Calculated properties

- trigonal BaMgCu2Si2 (P-3m1): r²SCAN field gradient Vzz (Ba) -7.62 ×10²¹ V/m², field gradient's asymmetry (Ba) 0.00, quadrupole coupling size (Ba) 43.5 MHz, highest NQR line (Ba) 21.7 MHz, field gradient Vzz (Mg) 0.53 ×10²¹ V/m², field gradient's asymmetry (Mg) 0.00
- ThRhSiH (P4/nmm): r²SCAN field gradient Vzz (Th) -1.52 ×10²¹ V/m², field gradient's asymmetry (Th) 0.00, quadrupole coupling size (Th) 114 MHz, highest NQR line (Th) 34.3 MHz, field gradient Vzz (Rh) -4.29 ×10²¹ V/m², field gradient's asymmetry (Rh) 0.00
- C24H26N4S2 (P-1): r²SCAN+rVV10 field gradient Vzz (S) 15.6 ×10²¹ V/m², field gradient's asymmetry (S) 0.53, quadrupole coupling size (S) 26.2 MHz, highest NQR line (S) 13.7 MHz
- rhombohedral NpHAt2 (R3m): r²SCAN+rVV10 field gradient Vzz (H) -0.36 ×10²¹ V/m², field gradient's asymmetry (H) 0.05, quadrupole coupling size (H) 0.025 MHz, highest NQR line (H) 0.019 MHz
- cubic Zn2Ti3O8: r²SCAN field gradient Vzz (Zn) 0.35 ×10²¹ V/m², field gradient's asymmetry (Zn) 0.00, quadrupole coupling size (Zn) 1.02 MHz, highest NQR line (Zn) 0.307 MHz, field gradient Vzz (Ti) -4.16 ×10²¹ V/m², field gradient's asymmetry (Ti) 0.14
- cubic Fr2NaHgF6 (Fm-3m): r²SCAN field gradient Vzz (Fr) 0.00 ×10²¹ V/m², field gradient Vzz (Na) 0.00 ×10²¹ V/m², field gradient Vzz (Hg) 0.00 ×10²¹ V/m², field gradient Vzz (F) 14.2 ×10²¹ V/m², field gradient's asymmetry (F) 0.00
- orthorhombic Ti3PdN (Imma): r²SCAN field gradient Vzz (N) -0.18 ×10²¹ V/m², field gradient's asymmetry (N) 0.62, quadrupole coupling size (N) 0.088 MHz, highest NQR line (N) 0.080 MHz
- tetragonal Y2Rh4SnGe3 (P-4m2): r²SCAN field gradient Vzz (Y) 3.38 ×10²¹ V/m², field gradient's asymmetry (Y) 0.24, field gradient Vzz (Sn) -13.0 ×10²¹ V/m², field gradient's asymmetry (Sn) 0.00
- tetragonal Sr2Au3InGa4 (P-4m2): r²SCAN field gradient Vzz (Sr) 2.80 ×10²¹ V/m², field gradient's asymmetry (Sr) 0.24, quadrupole coupling size (Sr) 20.7 MHz, highest NQR line (Sr) 3.43 MHz, field gradient Vzz (In) -8.88 ×10²¹ V/m², field gradient's asymmetry (In) 0.00
- hexagonal Zr3NiRhCuAl3 (P-6): r²SCAN field gradient Vzz (Zr) 3.48 ×10²¹ V/m², field gradient's asymmetry (Zr) 0.12, quadrupole coupling size (Zr) 14.8 MHz, highest NQR line (Zr) 4.43 MHz, field gradient Vzz (Ni) 2.50 ×10²¹ V/m², field gradient's asymmetry (Ni) 0.00
- tetragonal Sr2La2MgRuO8 (P4/mmm): r²SCAN field gradient Vzz (Ru) -4.16 ×10²¹ V/m², field gradient's asymmetry (Ru) 0.51, quadrupole coupling size (Ru) 46.3 MHz, highest NQR line (Ru) 13.3 MHz
- trigonal BaLaMg2Sn2 (P-3m1): r²SCAN field gradient Vzz (Sn) 0.27 ×10²¹ V/m², field gradient's asymmetry (Sn) 0.00
- hexagonal Ta2V3Ge (P63/mmc): r²SCAN field gradient Vzz (Ta) -13.0 ×10²¹ V/m², field gradient's asymmetry (Ta) 0.00, quadrupole coupling size (Ta) 999 MHz, highest NQR line (Ta) 214 MHz, field gradient Vzz (V) 2.12 ×10²¹ V/m², field gradient's asymmetry (V) 0.27
- cubic Na4Ag3BaF12 (Im-3): r²SCAN field gradient Vzz (Na) 0.129 ×10²¹ V/m², field gradient's asymmetry (Na) 0.00, quadrupole coupling size (Na) 0.323 MHz, highest NQR line (Na) 0.162 MHz, field gradient Vzz (Ag) 5.92 ×10²¹ V/m², field gradient's asymmetry (Ag) 0.83
- orthorhombic Y3RhSi3 (Pnma): r²SCAN field gradient Vzz (Rh) 1.71 ×10²¹ V/m², field gradient's asymmetry (Rh) 0.92
- monoclinic ThIBr3 (C2/m): r²SCAN+rVV10 field gradient Vzz (Th) 11.2 ×10²¹ V/m², field gradient's asymmetry (Th) 0.50, quadrupole coupling size (Th) 843 MHz, highest NQR line (Th) 242 MHz, field gradient Vzz (I) -19.8 ×10²¹ V/m², field gradient's asymmetry (I) 0.47
- beta-Sn (I41/amd): r²SCAN field gradient Vzz (Sn) 4.06 ×10²¹ V/m², field gradient's asymmetry (Sn) 0.00
- tetragonal Sc3MgCo2 (P4/mmm): r²SCAN field gradient Vzz (Mg) -0.79 ×10²¹ V/m², field gradient's asymmetry (Mg) 0.00, quadrupole coupling size (Mg) 3.78 MHz, highest NQR line (Mg) 1.14 MHz, field gradient Vzz (Co) 0.56 ×10²¹ V/m², field gradient's asymmetry (Co) 0.00
- rhombohedral MnIO2 (R-3m): r²SCAN+U field gradient Vzz (Mn) 3.67 ×10²¹ V/m², field gradient's asymmetry (Mn) 0.00, quadrupole coupling size (Mn) 29.3 MHz, highest NQR line (Mn) 8.79 MHz, field gradient Vzz (I) 124 ×10²¹ V/m², field gradient's asymmetry (I) 0.00
- tetragonal SrAgZnGa2 (I-4m2): r²SCAN field gradient Vzz (Sr) 1.43 ×10²¹ V/m², field gradient's asymmetry (Sr) 0.00, quadrupole coupling size (Sr) 10.6 MHz, highest NQR line (Sr) 1.76 MHz, field gradient Vzz (Ag) 0.96 ×10²¹ V/m², field gradient's asymmetry (Ag) 0.00